Computed values

1. Ba5In4Te4S7 [Imm2]: r²SCAN, static, by perturbation theory largest static nonlinear optical coefficient d for parallel polarisations 10.42 pm/V, static Kurtz–Perry effective NLO coefficient dKP 5.95 pm/V